Computed values

Q: What does DFT (r2SCAN) give for IrAgF6 (C2/m)?
A: The AFM–PM transition temperature TN is 20 K, the mean-field ordering temperature is 25 K, the Curie–Weiss temperature is -4.0 K, the magnon bandwidth W is 8.4 meV, the spin-wave velocity vsw (maximum) is 2.8 km/s and the spin-wave velocity along the slowest direction is 1.9 km/s.

Q: What does r2SCAN+U give for monoclinic cerium tantalate (P2_1/c)?
A: The net magnetization is 0.14 T.

Task: estimate the GW (G0W0@r2SCAN) result for AuCuBi2O2S2 (P-4m2).
Answer: theoretical bandgap energy 0.8 eV

Q: What does DFT (r2SCAN) give for ThAu2Ge2 (I4/mmm)?
A: The Δa/a (%) per 1% ΔV/V is 0.43 and the Δc/c0 in percent at a ΔV/V0 of 1% is 0.13.

Q: What does r2SCAN+U+rVV10 give for molybdenum dioxide (R3m) (evaluated at temperature T = 300 K)?
A: The percentage ratio of third-order to harmonic forces under classical thermal sampling is 10, the percentage of the inverse lifetime of heat-carrying phonons due to four-phonon collisions is 1 and the percentage of κ_lat carried by phonon coherences is 0.00.

Q: What does r2SCAN+U give for CeB2O4Cl (P-1)?
A: The energy above the hull (EAH) is 0.0 meV/atom and the density ρ is 4.06 g/cm3.

Task: estimate the SevenNet-0 (machine-learned potential) result for Sc6SiGeC2 (Fm-3m).
Answer: lowest optical phonon frequency at Γ (imaginary shown as negative) -95.17 1/cm

Q: What does r2SCAN+U give for Zn3VO5 (P21)?
A: The theoretical smallest direct band-gap energy Eg,dir is 0.94 eV.

Task: estimate the DFT (r2SCAN) result for Ga5Co2Ba (Immm).
Answer: lattice parameter a 4.084 Å, lattice constant b 6.881 Å, cell length c 10.60 Å, density ρ 6.730 g/cm3, mean nearest-neighbor separation 2.481 Å and minimum interatomic distance 2.253 Å

Q: What does HSE06+SOC give for TlMg2Li (Fm-3m)?
A: The thermoelectric power of the undoped crystal at 300 K with density-of-states scattering is 0 uV/K, the thermoelectric power of the undoped crystal at 600 K with density-of-states scattering is 4 uV/K and the thermoelectric power of the undoped crystal at 900 K with density-of-states scattering is 9 uV/K.

Task: estimate the r2SCAN+SOC result for ScTiCoIr (F-43m).
Answer: orbital magnetic moment of scandium with spins along the a axis -0.011 μ_B, orbital magnetic moment of titanium with spins along the a axis -0.030 μ_B, orbital magnetic moment of cobalt with spins along the a axis 0.033 μ_B and orbital magnetic moment of iridium with spins along the a axis 0.020 μ_B

Q: What does r2SCAN+D3(BJ) give for a sheet of WMoS4 (Cm) (2 layers)?
A: The cleaving energy is 0.5 J m⁻².

Q: What does r2SCAN+rVV10 give for MnAs2Se4 (C2/m)?
A: The electron effective mass for density of states calculations is 0.52 mₑ, the effective density of states in the conduction band at 300 K is 9.4e+18 cm^-3, the energy offset of the next same-spin conduction band is 0.03 eV, the hole effective mass is 1.1 mₑ, the mh* (DOS) is 3.0 mₑ and the effective density of states in the valence band at 300 K is 1.3e+20 cm^-3.

Q: What does r2SCAN+rVV10 give for the RbYS2(10-14)/rhombohedral BaTiO3(11-20) interface?
A: The W_sep is 0.95 J m⁻², the shortest distance across the interface is 2.20 Å and the interface dipole potential step ΔV is 0.10 eV.

Q: What does r2SCAN+rVV10 give for Cu3Sr6P5 (P4_2mc)?
A: The VB1–VB2 splitting is 0.00 eV.

Task: estimate the DFT (r2SCAN) result for AcBeGeH (P3m1).
Answer: volume 18 Å3/atom

Task: estimate the hybrid DFT (HSE06) result for AlInO3 (P6_3/mmc).
Answer: theoretical smallest direct band-gap energy Eg,dir 4.39 eV and theoretical band gap with SOC 4.06 eV

Task: estimate the BEEF-vdW result for GaZnFe4 (C2/m).
Answer: net magnetic moment μ 1.5 μB/atom

Q: What does DFT (r2SCAN) give for Cu2AgF8 (P2_1/c)?
A: The energy separation to the next valence band of the same spin is 0.00 eV.

Task: estimate the DFT (r2SCAN) result for IrLi2NaCl6 (R3).
Answer: energy above the hull (EAH) 36 meV/atom, energy of cohesion 3.42 eV atom⁻¹, density ρ 3.57 g/cm3 and formation energy per atom including spin-orbit coupling -1.508 eV atom⁻¹

Task: estimate the DFT (r2SCAN) result for Zn8Au3Ag (Fmmm).
Answer: CIELAB lightness L* 91, CIELAB a* -3, b* 12 and C* 12

Q: What does HSE06+BSE give for InLaF6 (R-3) (remark: doubtful)?
A: The ground-state direct-exciton binding energy is 2.531 eV, the energy of the lowest optically active exciton is 6.112 eV and the index of refraction at 589 nm (excitons included) is 1.458.

Q: What does r2SCAN+rVV10 give for MnCa5Se6 (C2/m)?
A: The C44 is 41.8 GPa, the C55 is 42.5 GPa, the C66 is 35.8 GPa, the C15 is -9.0 GPa, the C25 is 8.2 GPa and the C35 is -0.3 GPa.

Q: What does DFT (r2SCAN) give for InIr2Ca2 (C2/c)?
A: The reflectance at 450 nm is 46 %, the reflectance at 550 nm is 46 %, the reflectance at 633 nm is 46 % and the reflectance at 650 nm is 45 %.

Task: estimate the DFT (r2SCAN) result for Ni2MoWP4 (P-6m2).
Answer: P 3p electron count per atom (filled states) 3.6 and DOS-weighted average of E − EF over occupied P 3p states -5.10 eV

Task: estimate the r2SCAN+rVV10 result for the AlB2-type YSi2(10-10)/Bi2O2Se(103) interface.
Answer: shortest distance across the interface 1.65 Å and interface dipole potential step ΔV 0.0617 eV

Task: estimate the r2SCAN+SOC result for Ni4Co15Fe (P4/mmm).
Answer: spin magnetization 1.80 T

Q: What does r2SCAN+rVV10 give for Ca12Bi4PN3 (Im-3m)?
A: The enthalpy of formation is -1.2 eV atom⁻¹.

Task: estimate the r2SCAN+rVV10 result for CuBiBaTe3 (P2_1/m).
Answer: electric field gradient (EFG) Vzz at barium nuclei -3.31 ×10²¹ V/m², Ba quadrupolar asymmetry parameter ηQ 0.66, abs(CQ) for Ba 18.9 MHz, Ba NQR frequency ν_NQR (highest line) 10.1 MHz, electric field gradient (EFG) Vzz at bismuth nuclei -13.0 ×10²¹ V/m² and Bi quadrupolar asymmetry parameter ηQ 0.33

Task: estimate the DFT (r2SCAN) result for AlPd4Sc2Y (R-3m).
Answer: real relative permittivity (n² − k²) at 633 nm -5.5 and ε2 at 633 nm 10

Q: What does hybrid DFT (HSE06) give for In2Ba4Te2S5 (001) (P4/mbm) (a half-occupied layer of Te termination above In, from the bulk band edges)?
A: The valence band maximum below the vacuum level is 6.5 eV.

Q: What does DFT (r2SCAN) give for TaZr3N2 (Cmcm)?
A: The volume is 15 Å3/atom.